{"compound": "C7H11N3O5", "space_group": "P21", "method": "r2SCAN+rVV10", "electron mass (along b) [m_e]": 8.8, "electron mass (at 2° from the normal to the bc plane) [m_e]": 40}
{"compound": "HfY2O5", "space_group": "#62", "method": "r2SCAN", "electron mass (along b) [m_e]": 0.51, "electron mass (along c) [m_e]": 0.60, "electron mass (along a) [m_e]": 0.62}
{"compound": "Cr2O2ClF", "space_group": "#25", "method": "r2SCAN+U+rVV10", "electron mass (along b) [m_e]": 0.78, "electron mass (along a) [m_e]": 7.2, "electron mass (along c) [m_e]": 32}
{"compound": "K2TeSe4", "space_group": "#12", "method": "r2SCAN+rVV10", "electron mass (at 22° from [101]) [m_e]": 0.15, "electron mass (at 18° from [10−1]) [m_e]": 2.0, "electron mass (along b) [m_e]": 2.6}
{"compound": "AgCoF3", "space_group": "P-1", "method": "r2SCAN+U", "electron mass (at 6° from the normal to the ab plane) [m_e]": 0.49, "electron mass (at 12° from [1−10]) [m_e]": 0.52, "electron mass (at 19° from a) [m_e]": 0.53}
{"compound": "TlHg2InF8", "space_group": "P-1", "method": "r2SCAN", "electron mass (at 17° from a) [m_e]": 1.2, "electron mass (at 18° from the normal to the ac plane) [m_e]": 2.2, "electron mass (at 3° from the normal to the ab plane) [m_e]": 6.3}
{"compound": "CaNi2O5", "space_group": "#59", "method": "r2SCAN+U", "electron mass (along a) [m_e]": 0.54, "electron mass (along b) [m_e]": 2.9, "electron mass (along c) [m_e]": 4.3}
{"compound": "SnMn2Na2S6", "space_group": "#12", "method": "r2SCAN", "electron mass (along b) [m_e]": 1.4, "electron mass (at 2° from the normal to the bc plane) [m_e]": 6.2, "electron mass (at 2° from c) [m_e]": 17}
{"compound": "NbInMg2O6", "space_group": "#146", "method": "r2SCAN", "electron mass (in the ab plane) [m_e]": 1.5, "electron mass (along c) [m_e]": 1.5}
{"compound": "InK2CsCl6", "space_group": "#146", "method": "r2SCAN+rVV10", "electron mass (in the ab plane) [m_e]": 0.94, "electron mass (along c) [m_e]": 0.92}
{"compound": "PdCoZnO4", "space_group": "#74", "method": "r2SCAN+U", "electron mass (along c) [m_e]": 0.36, "electron mass (along a) [m_e]": 0.46, "electron mass (along b) [m_e]": 0.61}
{"compound": "Li2ZnSnO4", "space_group": "Pc", "method": "r2SCAN", "electron mass (at 5° from a) [m_e]": 0.38, "electron mass (along b) [m_e]": 0.40, "electron mass (at 5° from the normal to the ab plane) [m_e]": 0.42}
{"compound": "ZnRaAsF", "space_group": "#129", "method": "r2SCAN", "electron mass (in the ab plane) [m_e]": 0.16, "electron mass (along c) [m_e]": 5.8}
{"compound": "PrHSe2O6", "space_group": "#29", "method": "r2SCAN+rVV10", "electron mass (along a) [m_e]": 3.5, "electron mass (along b) [m_e]": 4.2, "electron mass (along c) [m_e]": 4.4}
{"compound": "lithium niobite (NbLiO2)", "method": "r2SCAN", "electron mass (in the ab plane) [m_e]": 2.1, "electron mass (along c) [m_e]": 6.8}
{"compound": "SrCuMgF6", "space_group": "P-31c", "method": "r2SCAN", "electron mass (in the ab plane) [m_e]": 37}
{"compound": "Cu5AgCl12", "space_group": "#2", "method": "r2SCAN+rVV10", "electron mass (at 4° from b) [m_e]": 2.5, "electron mass (at 3° from a) [m_e]": 6.3}
{"compound": "Ca2SnO2Se2", "space_group": "C2/m", "method": "r2SCAN", "electron mass (along b) [m_e]": 0.73, "electron mass (at 2° from c) [m_e]": 1.5, "electron mass (at 2° from the normal to the bc plane) [m_e]": 2.8}
{"compound": "RbTl3Se2O8", "space_group": "#164", "method": "r2SCAN", "electron mass (in the ab plane) [m_e]": 0.56, "electron mass (along c) [m_e]": 0.40}
{"compound": "GeSi2As3", "space_group": "#12", "method": "r2SCAN+rVV10", "electron mass (at 20° from the normal to the ab plane) [m_e]": 0.24, "electron mass (along b) [m_e]": 0.37, "electron mass (at 6° from [10−1]) [m_e]": 1.5}
{"compound": "SnBaRb2Se4", "space_group": "#121", "method": "r2SCAN+rVV10", "electron mass (in the ab plane) [m_e]": 0.40, "electron mass (along c) [m_e]": 0.44}
{"compound": "ZnMnC2O6", "space_group": "#148", "method": "r2SCAN+U", "electron mass (in the ab plane) [m_e]": 0.79, "electron mass (along c) [m_e]": 4.3}
{"compound": "NaGeCl3", "space_group": "P21/c", "method": "r2SCAN+rVV10", "electron mass (along b) [m_e]": 0.29, "electron mass (at 9° from a) [m_e]": 3.0, "electron mass (at 9° from the normal to the ab plane) [m_e]": 16}
{"compound": "AgS2O6F2", "space_group": "#14", "method": "r2SCAN", "electron mass (along b) [m_e]": 5.8, "electron mass (along c) [m_e]": 7.2}
{"compound": "Fe2BaO4", "space_group": "#36", "method": "r2SCAN+U", "electron mass (along c) [m_e]": 24}
{"compound": "LaSrAsSe", "space_group": "#160", "method": "r2SCAN+rVV10", "electron mass (in the ab plane) [m_e]": 0.38, "electron mass (along c) [m_e]": 0.36}
{"compound": "BiRb6Sb", "space_group": "#187", "method": "r2SCAN+rVV10", "electron mass (in the ab plane) [m_e]": 0.16, "electron mass (along c) [m_e]": 0.11}
{"compound": "Na2B2S5", "space_group": "#62", "method": "r2SCAN", "electron mass (along c) [m_e]": 0.81, "electron mass (along a) [m_e]": 5.0, "electron mass (along b) [m_e]": 14}
{"compound": "SnZn2K3F9", "space_group": "#164", "method": "r2SCAN", "electron mass (in the ab plane) [m_e]": 0.80, "electron mass (along c) [m_e]": 0.83}
{"compound": "Er2BaSe4", "space_group": "#62", "method": "r2SCAN+rVV10", "electron mass (along b) [m_e]": 0.26, "electron mass (along c) [m_e]": 0.59, "electron mass (along a) [m_e]": 1.0}
{"compound": "Np2PaK2Se6", "space_group": "#12", "method": "r2SCAN+rVV10", "electron mass (along b) [m_e]": 2.1, "electron mass (at 12° from the normal to the bc plane) [m_e]": 2.5, "electron mass (at 12° from c) [m_e]": 4.3}
{"compound": "MnGa2I8", "space_group": "C2/m", "method": "r2SCAN+U+rVV10", "electron mass (along a) [m_e]": 0.39, "electron mass (along b) [m_e]": 0.54, "electron mass (along c) [m_e]": 2.2}